Simulation summary

Formula, Symmetry, Theory, Result
TlSn2(PO4)3, R-3c, r²SCAN, electron density of states mass 0.55 m_e; effective density of conduction states at 300 K 1e+19 per cm³; distance to the next conduction band 0.74 eV; hole mass 5.4 m_e; hole density of states mass 3.9 m_e; effective density of valence states at 300 K 2e+20 per cm³
ordered Cs0.5K1.5AuH3, P-3m1, r²SCAN, electron density of states mass 0.81 m_e; effective density of conduction states at 300 K 1.8e+19 per cm³; distance to the next conduction band 1.53 eV; hole mass 2.2 m_e; hole density of states mass 3.8 m_e; effective density of valence states at 300 K 1.9e+20 per cm³
C7H9FO3, P212121, r²SCAN+rVV10, electron density of states mass 10 m_e; effective density of conduction states at 300 K 7.9e+20 per cm³; distance to the next conduction band 0.00 eV; hole mass 28 m_e; hole density of states mass 20 m_e; effective density of valence states at 300 K 2.2e+21 per cm³
Zn3Mn3(AsO4)4, P21/c, r²SCAN+U, electron density of states mass 0.38 m_e; effective density of conduction states at 300 K 5.9e+18 per cm³; distance to the next conduction band of its spin 0.81 eV; hole mass 39 m_e; hole density of states mass 18 m_e; effective density of valence states at 300 K 1.9e+21 per cm³
C14H12Cl2N2O, P-1, r²SCAN+rVV10, electron density of states mass 4.9 m_e; effective density of conduction states at 300 K 2.7e+20 per cm³; distance to the next conduction band 0.02 eV; hole mass 15 m_e; hole density of states mass 8.4 m_e; effective density of valence states at 300 K 6.1e+20 per cm³
Rb2PbTe3O12, R-3m, r²SCAN, electron density of states mass 0.35 m_e; effective density of conduction states at 300 K 5.2e+18 per cm³; distance to the next conduction band 3.49 eV; hole mass 5.3 m_e; hole density of states mass 14 m_e; effective density of valence states at 300 K 1.4e+21 per cm³
K2Zn2MnTe4, C2/m, r²SCAN+rVV10, electron density of states mass 0.94 m_e; effective density of conduction states at 300 K 2.3e+19 per cm³; distance to the next conduction band of its spin 0.01 eV; hole mass 0.61 m_e; hole density of states mass 2.5 m_e; effective density of valence states at 300 K 9.9e+19 per cm³
CsYGeI6, P312, r²SCAN+rVV10, electron density of states mass 5.8 m_e; effective density of conduction states at 300 K 3.5e+20 per cm³; distance to the next conduction band 0.06 eV; hole mass 13 m_e; hole density of states mass 17 m_e; effective density of valence states at 300 K 1.8e+21 per cm³
SrGe2, Pnma, r²SCAN, electron density of states mass 1.3 m_e; effective density of conduction states at 300 K 3.9e+19 per cm³; distance to the next conduction band 0.00 eV; hole mass 0.32 m_e; hole density of states mass 0.58 m_e; effective density of valence states at 300 K 1.1e+19 per cm³
AcCmZr2O7, Imma, r²SCAN, electron density of states mass 0.62 m_e; effective density of conduction states at 300 K 1.2e+19 per cm³; distance to the next conduction band of its spin 0.45 eV; hole mass 8.2 m_e; hole density of states mass 12 m_e; effective density of valence states at 300 K 1.1e+21 per cm³
K2ZnCl2F2, I4/mmm, r²SCAN, electron density of states mass 0.51 m_e; effective density of conduction states at 300 K 9.1e+18 per cm³; distance to the next conduction band 3.07 eV; hole mass 4.9 m_e; hole density of states mass 9.1 m_e; effective density of valence states at 300 K 6.9e+20 per cm³
IrSe2F, P3m1, r²SCAN+rVV10, electron density of states mass 1.3 m_e; effective density of conduction states at 300 K 3.7e+19 per cm³; distance to the next conduction band 1.72 eV; hole mass 1.4 m_e; hole density of states mass 5.1 m_e; effective density of valence states at 300 K 2.9e+20 per cm³
V3Si2O8, Pc, r²SCAN+U, electron density of states mass 17 m_e; effective density of conduction states at 300 K 1.8e+21 per cm³; distance to the next conduction band of its spin 0.36 eV; hole mass 6.6 m_e; hole density of states mass 12 m_e; effective density of valence states at 300 K 1e+21 per cm³
FrNa2P, Pmmn, r²SCAN+rVV10, electron density of states mass 0.13 m_e; effective density of conduction states at 300 K 1.1e+18 per cm³; distance to the next conduction band 0.84 eV; hole mass 1.3 m_e; hole density of states mass 2.2 m_e; effective density of valence states at 300 K 8.4e+19 per cm³
Rb3NdAc2Te6, C2/m, r²SCAN+rVV10, electron density of states mass 1.2 m_e; effective density of conduction states at 300 K 3.3e+19 per cm³; distance to the next conduction band 0.24 eV; hole mass 0.78 m_e; hole density of states mass 1.4 m_e; effective density of valence states at 300 K 4.1e+19 per cm³
Ca3CoNb2O9, P21/c, r²SCAN+U, electron density of states mass 4.7 m_e; effective density of conduction states at 300 K 2.6e+20 per cm³; distance to the next conduction band of its spin 0.02 eV; hole mass 8.8 m_e; hole density of states mass 6.1 m_e; effective density of valence states at 300 K 3.8e+20 per cm³
Mn15O20Br6, Fm-3m, r²SCAN+U, electron density of states mass 6.0 m_e; effective density of conduction states at 300 K 3.7e+20 per cm³; distance to the next conduction band of its spin 0.00 eV; hole mass 1.2 m_e; hole density of states mass 1.9 m_e; effective density of valence states at 300 K 6.3e+19 per cm³
InNbO4, P2/c, r²SCAN, electron density of states mass 3.0 m_e; effective density of conduction states at 300 K 1.3e+20 per cm³; distance to the next conduction band 0.07 eV; hole mass 2.7 m_e; hole density of states mass 4.2 m_e; effective density of valence states at 300 K 2.2e+20 per cm³
Rb2FeCrF6, I4/mmm, r²SCAN+U, electron density of states mass 3.9 m_e; effective density of conduction states at 300 K 1.9e+20 per cm³; distance to the next conduction band of its spin 0.48 eV; hole mass 5.4 m_e; hole density of states mass 6.5 m_e; effective density of valence states at 300 K 4.1e+20 per cm³
InGaSnO5, P2/m, r²SCAN, electron density of states mass 0.25 m_e; effective density of conduction states at 300 K 3.2e+18 per cm³; distance to the next conduction band 1.85 eV; hole mass 11 m_e; hole density of states mass 12 m_e; effective density of valence states at 300 K 1.1e+21 per cm³
Ga2V4O9, C2/c, r²SCAN+U, electron density of states mass 6.6 m_e; effective density of conduction states at 300 K 4.2e+20 per cm³; distance to the next conduction band of its spin 0.00 eV; hole mass 13 m_e; hole density of states mass 13 m_e; effective density of valence states at 300 K 1.2e+21 per cm³
Tl2CuNpCl8, P2/m, r²SCAN+rVV10, electron density of states mass 2.6 m_e; effective density of conduction states at 300 K 1.1e+20 per cm³; distance to the next conduction band of its spin 0.89 eV; hole mass 3.1 m_e; hole density of states mass 5.2 m_e; effective density of valence states at 300 K 3e+20 per cm³
Ca10Al6Si13N30, P1, r²SCAN, electron density of states mass 1.6 m_e; effective density of conduction states at 300 K 4.9e+19 per cm³; distance to the next conduction band 0.24 eV; hole mass 23 m_e; hole density of states mass 10 m_e; effective density of valence states at 300 K 8e+20 per cm³
Sr2MnTiO6, Pm-3m, r²SCAN+U, electron density of states mass 1.6 m_e; effective density of conduction states at 300 K 5.1e+19 per cm³; distance to the next conduction band of its spin 0.00 eV; distance to the conduction bottom of the other spin 0.02 eV; hole mass 1.9 m_e; hole density of states mass 3.6 m_e